r²SCAN predicts that TlReO4 [I41/amd] has a unit cell volume of 501.8 Å³ and a number of formula units Z of 4. GGA-PBEsol predicts that GaSc3N3As [P3m1] has a cell volume (Z = 1) of 127.1 Å³. r²SCAN gives FeMn3B2 [Fmm2] a volume of the unit cell of 203.7 Å³ and a number of formula units Z of 4. PET-MAD-S 1.6 (machine-learned potential) gives PbZn4Se5 [I-4m2] a unit cell volume of 510.2 Å³, a number of formula units Z of 2 and a volume per atom of 25.51 Å³. GGA-PBEsol gives NbW [Cmme] a unit cell volume (Z = 4) of 131.9 Å³. r²SCAN+rVV10 predicts that IrSbSe [Pmn21] has a cell volume (Z = 2) of 124.1 Å³. PET-OMAD-S (machine-learned potential) gives Ba2STe [R3m] a unit cell volume (hexagonal axes) of 588.7 Å³ and a number of formula units Z of 3. r²SCAN gives TiAg [Pmma] a unit cell volume (4 atoms) of 68.61 Å³ and a volume per atom of 17.15 Å³. r²SCAN predicts that V2CuC [P6_3/mmc] has a cell volume V of 90.64 Å³ and a number of formula units Z of 2. SevenNet-0 (machine-learned potential) predicts that Sr2ZrHfO6 [I4/m] has a unit-cell volume of 283.0 Å³ and a number of formula units Z of 2. PET-OMat-S (machine-learned potential) predicts that Fe3Co2Ni [P4/mmm] has a volume of the unit cell of 68.76 Å³ and a number of atoms in the cell of 6. r²SCAN predicts that La6Au5Ga [Immm] has a unit cell volume of 645.4 Å³ and a number of atoms in the cell of 24. GGA-PBE predicts that PtF4 (platinum tetrafluoride) [Fdd2] has a unit-cell volume (Z = 8) of 549.7 Å³. r²SCAN gives Na3Sr9P7 [P-6] a volume of the unit cell (Z = 1) of 526.3 Å³. DFT-LDA gives fcc La [Fm-3m] a unit cell volume of 127.3 Å³, a number of atoms in the cell of 4 and a volume per atom of 31.83 Å³. PET-OMAD-S+D3(BJ) (machine-learned potential) predicts that AlGa3S4Br4 [Cm] has a unit cell volume of 566.6 Å³, a number of formula units Z of 2 and a volume per atom of 23.61 Å³. r²SCAN gives SrPtO3 [R-3] a unit cell volume (hexagonal axes, Z = 6) of 422.1 Å³. r²SCAN predicts that Mg2NiCu [P4/mmm] has a cell volume of 57.84 Å³, a number of formula units Z of 1 and a volume per atom of 14.46 Å³. r²SCAN predicts that Y2Sc3Ga2N7 [I4mm] has a conventional cell volume (28 atoms) of 338.3 Å³ and a volume per atom of 12.08 Å³. GGA-PBEsol gives DyNi2O6 [P-31m] a unit-cell volume of 94.36 Å³ and a number of formula units Z of 1. PET-OMat-S (machine-learned potential) gives FeCoNi [P3m1] a volume of the conventional unit cell (Z = 1) of 33.27 Å³. SevenNet-0 (machine-learned potential) predicts that Cd2MgSe2Te [Immm] has a unit cell volume (Z = 2) of 294.6 Å³. GGA-PBEsol predicts that TiCoAl2 [P4/mmm] has a unit cell volume (4 atoms) of 53.93 Å³. PBE+D3(BJ) predicts that Sn2Pt2S7Se [P3m1] has a unit-cell volume of 244.5 Å³ and a number of atoms in the cell of 12.